Computed values

BaAl<sub>2</sub>Ge<sub>2</sub>O<sub>8</sub> (No. 15), O vacancy defect, at (0.05, 0.12, 0.99), Wyckoff 8f, defect E<sub>form</sub> minimized over allowed chemical potentials by r2SCAN with HSE06 band edges (remark: further charges may be stable) -> E<sub>f</sub>(q = +1, E<sub>F</sub> = E<sub>VBM</sub>) -0.41 eV, E<sub>f</sub>(q = 0, E<sub>F</sub> = E<sub>VBM</sub>) 1.51 eV
beta-zinc oxalate, O-site Cl, 4e position (0.2, 0.2, 0.82), grown under conditions most conducive to this defect by r2SCAN with HSE06 band edges -> E<sub>f</sub>(q = 0, E<sub>F</sub> = E<sub>VBM</sub>) 2.84 eV, E<sub>f</sub>(q = -1, E<sub>F</sub> = E<sub>VBM</sub>) 7.21 eV
thortveitite-type YDS, H interstitial, optimal growth conditions for forming the defect by r2SCAN with HSE06 band edges -> E<sub>f</sub>(q = +1, E<sub>F</sub> = E<sub>VBM</sub>) -2.08 eV, E<sub>f</sub>(q = -1, E<sub>F</sub> = E<sub>VBM</sub>) 6.35 eV
AgIn<sub>2</sub>AsS<sub>2</sub> (No. 119), S vacancy defect, optimal growth conditions for forming the defect by r2SCAN+rVV10 with HSE06 band edges (remark: further charges may be stable) -> E<sub>f</sub>(q = +2, E<sub>F</sub> = E<sub>VBM</sub>) 1.26 eV, E<sub>f</sub>(q = +1, E<sub>F</sub> = E<sub>VBM</sub>) 1.66 eV, E<sub>f</sub>(q = -1, E<sub>F</sub> = E<sub>VBM</sub>) 2.22 eV, E<sub>f</sub>(q = -2, E<sub>F</sub> = E<sub>VBM</sub>) 3.42 eV
BaZn<sub>3</sub>Sn<sub>4</sub>O<sub>12</sub> (No. 204), Sn-site Cr, optimal growth conditions for forming the defect by r2SCAN with HSE06 band edges -> E<sub>f</sub>(q = +2, E<sub>F</sub> = E<sub>VBM</sub>) -1.42 eV, E<sub>f</sub>(q = -1, E<sub>F</sub> = E<sub>VBM</sub>) 3.22 eV
K2Te (Fm-3m), I on Te's site, in the growth that favours it most by r2SCAN+rVV10 with HSE06 band edges -> E<sub>f</sub>(q = +1, E<sub>F</sub> = E<sub>VBM</sub>) -2.03 eV, E<sub>f</sub>(q = 0, E<sub>F</sub> = E<sub>VBM</sub>) 0.82 eV
InAsS<sub>4</sub> (No. 82), S vacancy defect, optimal growth conditions for forming the defect by r2SCAN+rVV10 with HSE06 band edges -> E<sub>f</sub>(q = +2, E<sub>F</sub> = E<sub>VBM</sub>) -0.25 eV, E<sub>f</sub>(q = +1, E<sub>F</sub> = E<sub>VBM</sub>) 0.39 eV, E<sub>f</sub>(q = 0, E<sub>F</sub> = E<sub>VBM</sub>) 1.03 eV, E<sub>f</sub>(q = -1, E<sub>F</sub> = E<sub>VBM</sub>) 3.16 eV, E<sub>f</sub>(q = -2, E<sub>F</sub> = E<sub>VBM</sub>) 5.68 eV
CsAs2Se3 (Pnma), I on Se's site, site 4c at 0.09 0.25 0.59, in the growth that favours it most by r2SCAN+rVV10 with HSE06 band edges -> E<sub>f</sub>(q = +1, E<sub>F</sub> = E<sub>VBM</sub>) 0.05 eV, E<sub>f</sub>(q = 0, E<sub>F</sub> = E<sub>VBM</sub>) 1.26 eV, E<sub>f</sub>(q = -1, E<sub>F</sub> = E<sub>VBM</sub>) 2.62 eV
Cd<sub>4</sub>Te<sub>2</sub>SeS (No. 121), Te vacancy defect, optimal growth conditions for forming the defect by r2SCAN+rVV10 with HSE06 band edges (remark: further charges may be stable) -> E<sub>f</sub>(q = +2, E<sub>F</sub> = E<sub>VBM</sub>) 0.03 eV, E<sub>f</sub>(q = +1, E<sub>F</sub> = E<sub>VBM</sub>) 1.09 eV, E<sub>f</sub>(q = 0, E<sub>F</sub> = E<sub>VBM</sub>) 1.48 eV
anti-ReO3 cuprous nitride, N-site C, μ<sub>i</sub> fixed by the host's decomposition phases by r2SCAN with HSE06 band edges -> E<sub>f</sub>(q = 0, E<sub>F</sub> = E<sub>VBM</sub>) 1.94 eV, E<sub>f</sub>(q = -1, E<sub>F</sub> = E<sub>VBM</sub>) 2.13 eV
Li<sub>2</sub>In<sub>2</sub>SiSe<sub>6</sub> (No. 9), In-site Sn, Wyckoff 4a (0.02, 0.4, 0.31), at the chemical potential limit that most favors the defect by r2SCAN+rVV10 with HSE06 band edges -> E<sub>f</sub>(q = +1, E<sub>F</sub> = E<sub>VBM</sub>) -1.03 eV, E<sub>f</sub>(q = 0, E<sub>F</sub> = E<sub>VBM</sub>) 0.54 eV, E<sub>f</sub>(q = -1, E<sub>F</sub> = E<sub>VBM</sub>) 2.37 eV
KNa<sub>2</sub>O(OH) (No. 107), Na self-interstitial, optimal growth conditions for forming the defect by r2SCAN with HSE06 band edges -> E<sub>f</sub>(q = +1, E<sub>F</sub> = E<sub>VBM</sub>) -1.42 eV, E<sub>f</sub>(q = 0, E<sub>F</sub> = E<sub>VBM</sub>) 2.38 eV
antifluorite Mg2Ge (Fm-3m), Mg vacancy, in the growth that favours it most by r2SCAN with HSE06 band edges -> E<sub>f</sub>(q = 0, E<sub>F</sub> = E<sub>VBM</sub>) 1.69 eV, E<sub>f</sub>(q = -1, E<sub>F</sub> = E<sub>VBM</sub>) 1.71 eV, E<sub>f</sub>(q = -2, E<sub>F</sub> = E<sub>VBM</sub>) 1.80 eV
Sm2O2(CN2) (P-3m1), interstitial N, in the growth that favours it most by r2SCAN with HSE06 band edges (remark: further charges may be stable) -> E<sub>f</sub>(q = -3, E<sub>F</sub> = E<sub>VBM</sub>) 13.89 eV
K2NiF4-type Ca2GeO4 (I4/mmm), interstitial Ca, in the growth that favours it most by r2SCAN with HSE06 band edges (remark: further charges may be stable) -> E<sub>f</sub>(q = 0, E<sub>F</sub> = E<sub>VBM</sub>) 8.87 eV
YCuTeS (No. 14), Te vacancy defect, optimal growth conditions for forming the defect by r2SCAN with HSE06 band edges (remark: further charges may be stable) -> E<sub>f</sub>(q = +2, E<sub>F</sub> = E<sub>VBM</sub>) 0.89 eV, E<sub>f</sub>(q = 0, E<sub>F</sub> = E<sub>VBM</sub>) 2.08 eV
cubic lanthanum(III) oxide (No. 206), La-site Ca, 24d (0.28, 0, 0.25), at the defect's most favourable chemical potentials by r2SCAN with HSE06 band edges (remark: further charges may be stable) -> E<sub>f</sub>(q = -1, E<sub>F</sub> = E<sub>VBM</sub>) 2.66 eV
BiScTe<sub>3</sub> (No. 160), Te-site F, Wyckoff 3a (0, 0, 0.82), at the chemical potential limit that most favors the defect by r2SCAN+rVV10 with HSE06 band edges -> E<sub>f</sub>(q = +1, E<sub>F</sub> = E<sub>VBM</sub>) 0.96 eV, E<sub>f</sub>(q = -1, E<sub>F</sub> = E<sub>VBM</sub>) 2.77 eV
AgZnInTe<sub>3</sub> (No. 8), Zn vacancy defect, optimal growth conditions for forming the defect by r2SCAN+rVV10 with HSE06 band edges (remark: further charges may be stable) -> E<sub>f</sub>(q = -1, E<sub>F</sub> = E<sub>VBM</sub>) 1.05 eV, E<sub>f</sub>(q = -2, E<sub>F</sub> = E<sub>VBM</sub>) 1.36 eV
La3CuGeS7 (P63), Cu on La's site, in the growth that favours it most by r2SCAN with HSE06 band edges -> E<sub>f</sub>(q = -1, E<sub>F</sub> = E<sub>VBM</sub>) 3.03 eV, E<sub>f</sub>(q = -2, E<sub>F</sub> = E<sub>VBM</sub>) 4.11 eV, E<sub>f</sub>(q = -4, E<sub>F</sub> = E<sub>VBM</sub>) 9.56 eV
Ca<sub>2</sub>AuSb (No. 225), Sb vacancy defect, optimal growth conditions for forming the defect by r2SCAN+rVV10 with HSE06 band edges -> E<sub>f</sub>(q = +3, E<sub>F</sub> = E<sub>VBM</sub>) 2.34 eV, E<sub>f</sub>(q = +2, E<sub>F</sub> = E<sub>VBM</sub>) 1.86 eV, E<sub>f</sub>(q = +1, E<sub>F</sub> = E<sub>VBM</sub>) 1.51 eV, E<sub>f</sub>(q = 0, E<sub>F</sub> = E<sub>VBM</sub>) 1.58 eV
skippenite (Bi2TeSe2) (R-3m), interstitial Te, in the growth that favours it most by r2SCAN+rVV10 with HSE06 band edges (remark: further charges may be stable) -> E<sub>f</sub>(q = +4, E<sub>F</sub> = E<sub>VBM</sub>) -0.56 eV, E<sub>f</sub>(q = +3, E<sub>F</sub> = E<sub>VBM</sub>) 0.20 eV, E<sub>f</sub>(q = +2, E<sub>F</sub> = E<sub>VBM</sub>) 0.67 eV
BaCu2GeS4 (P3121), Ge on Cu's site, in the growth that favours it most by r2SCAN with HSE06 band edges -> E<sub>f</sub>(q = +1, E<sub>F</sub> = E<sub>VBM</sub>) 0.39 eV, E<sub>f</sub>(q = 0, E<sub>F</sub> = E<sub>VBM</sub>) 1.91 eV, E<sub>f</sub>(q = -1, E<sub>F</sub> = E<sub>VBM</sub>) 4.08 eV
1T-tin(IV) sulfide, Sn-site Nb, optimal growth conditions for forming the defect by r2SCAN+rVV10 with HSE06 band edges -> E<sub>f</sub>(q = +1, E<sub>F</sub> = E<sub>VBM</sub>) -0.30 eV, E<sub>f</sub>(q = 0, E<sub>F</sub> = E<sub>VBM</sub>) 1.07 eV, E<sub>f</sub>(q = -1, E<sub>F</sub> = E<sub>VBM</sub>) 3.11 eV, E<sub>f</sub>(q = -3, E<sub>F</sub> = E<sub>VBM</sub>) 8.17 eV